DFT results

Formula, Symmetry, Case, Functional, Remark, Result
CdSiN₂, #122, at 8 GPa, r2SCAN+D4, -, volume 11 Å³/atom
Rb₃Bi₂As, #15, -, r2SCAN+rVV10, -, states at the Fermi level per eV per atom of its element (Bi 6s) 0.036; states at the Fermi level per eV per atom of its element (Bi 6p) 0.67; states at the Fermi level per eV per atom of its element (As 4s) 0.038; states at the Fermi level per eV per atom of its element (As 4p) 0.51
SnGe₂Pb₅, #160, -, optB88-vdW, -, density of states within about 0.2 eV of the Fermi level 0.254 states/eV per atom
Y₄SeO₃F₄, #107, -, PBEsol, -, volume 13 Å³/atom
GaTeS₃, #14, -, r2SCAN+rVV10, -, elastic constant (C44) 15.8 GPa; elastic constant (C55) 15.5 GPa; elastic constant (C66) 10.9 GPa; elastic constant (C15) -2.0 GPa; elastic constant (C25) 8.1 GPa; elastic constant (C35) -7.3 GPa
Ag2CdSiTe2Se2, C2, "interstitial H, in the growth that favours it most", r2SCAN+rVV10 with HSE06 band edges, -, formation energy with Fermi level at valence band top (charge +1) 0.92 eV; formation energy with Fermi level at valence band top (charge -1) 2.25 eV
CoCuSn6, R-3, -, LDA, -, density of states within about 0.2 eV of the Fermi level 0.556 states/eV per atom
theta-aluminum(III) oxide, #12, (Si_{Al}–Mg_{Al}) defect complex, HSE06, shallow levels aren't counted, highest stable charge 1 e; lowest stable charge -2 e
SrZn₂GaAl, #107, -, r2SCAN, -, resistivity times mean free path along worst axis 13.6 ×10⁻¹⁶ Ω m²
NaAlMo2O8, C2/c, -, r2SCAN, without LO-TO splitting, top optical phonon 990 cm-1
Y₂Co₇(011̄2), #166, terminated by Co over 2 Co and Co, r2SCAN, -, work function 4.0 eV
Y₅In₃, #140, -, r2SCAN, -, states at the Fermi level 0.53 per eV per atom
ZnF₂(101) covered by LaZn₅(0001), -, -, r2SCAN+rVV10 with HSE06 band edges, this method failed a lab check: a barrier's change between two metals on one substrate, electron barrier 1.31 eV; hole barrier 4.85 eV
"melt-quenched amorphous W-Mo-N (40 at.% Mo and 5 at.% N, balance W)", -, -, r2SCAN, a learned potential made the glass; some cells are partly ordered; this method failed its lab check, total thermal conductivity (600 K) 12.0 W/(m K)
AgC₁₂N₂H₈Cl, #5, -, r2SCAN, signs depend on the cell's orientation, second-harmonic coefficient (d22) 4.06 pm/V; second-harmonic coefficient (d16) -3.50 pm/V; second-harmonic coefficient (d14) 0.76 pm/V; second-harmonic coefficient (d23) -0.56 pm/V
Zn₂(HPO₃)₂·5H₂O, #2, conduction-band electrons, HSE06 + spin-orbit coupling, -, Seebeck coefficient at 600 K (doping 1e+18 per cm³) -591 μV/K; Seebeck coefficient at 600 K (doping 1e+19 per cm³) -394 μV/K; Seebeck coefficient at 600 K (doping 1e+20 per cm³) -206 μV/K; Seebeck coefficient at 600 K (doping 1e+21 per cm³) -52 μV/K
Fe₈N(001), #139, terminated by Fe₄N over Fe, r2SCAN, -, work function 4.1 eV
Sc₂AuZn₂, #8, -, r2SCAN, -, energy of formation -0.5 eV/atom
NbCrNi₆, #25, -, r2SCAN, -, quadrupole coupling size (Cr) 5.17 MHz; highest NQR line (Cr) 2.59 MHz
C₁₄H₈BrFe₂NO₆S₂, #2, -, r2SCAN+rVV10, -, energy of formation -0.3 eV/atom
silver(II) sulphate, #2, -, r2SCAN, -, energy of formation -1.0 eV/atom
C₁₆H₁₂Br₂N₄O, #43, -, r2SCAN+rVV10, -, "electrons per atom (filled shells, N 2p) 3.4; band centre from the valence band top (filled shells, N 2p) -3.69 eV; electrons per atom (filled shells, Br 4p) 5.0; band centre from the valence band top (filled shells, Br 4p) -2.16 eV"
Fe₃Ge, #223, -, r2SCAN, -, mean Bader charge (Fe) 0.18 e; mean Bader charge (Ge) -0.55 e
Zr2Fe, I4/mcm, -, r2SCAN + spin-orbit coupling, -, magnetic anisotropy constant -1.08 MJ/m³; magnetic anisotropy energy -0.39 meV per magnetic atom; spin magnetisation 0.33 T
La₄Si₂O₇Se₃, #141, "Al_{Si} center, in the growth environment that most promotes this defect", r2SCAN with HSE06 band edges, further charges may be stable, formation energy with Fermi level in mid gap -0.18 eV
Sr₂FeH₆, #225, -, r2SCAN, -, electron Frohlich coupling 2.98; electron polaron binding 141 meV; electron polaron mass 2.4 m_e; mean longitudinal polar phonon 45 meV
Sr₂MgAlN₃, #19, -, r2SCAN, -, density 4.28 g/cm³; energy above competing phases 24 meV/atom; cohesive energy 4.39 eV/atom
NaRhF6, C2/m, -, HSE06, -, computed band gap 1.9 eV
NaLaPo2, R-3m, -, r2SCAN+rVV10 shifted to the HSE06 gap, -, computed onset above band gap 0.89 eV; onset of direct absorption at 10 per μm 2.63 eV; direct absorption at 589 nm 0.00 per μm; efficiency of an ideal solar cell 0.5 μm thick by direct absorption 6.3 %
NaPuS₂, #166, -, r2SCAN shifted to the HSE06 gap, -, computed onset above band gap 0.71 eV; onset of direct absorption at 10 per μm 2.58 eV; direct absorption at 589 nm 0.00 per μm; efficiency of an ideal solar cell 0.5 μm thick by direct absorption 10.1 %
SrGa4S7, Pmn21, at 600 K, r2SCAN, -, lattice thermal conductivity (a) 0.52 W/(m K); lattice thermal conductivity (b) 0.73 W/(m K); lattice thermal conductivity (c) 0.62 W/(m K)
TiMoCo, #156, -, r2SCAN, -, density 7.741 g/cm³; mean distance to the nearest neighbour 2.594 Å; lattice constant a 2.780 Å; lattice constant c 6.498 Å; mean distance from the Ti site to its 12 nearest neighbours 2.752 Å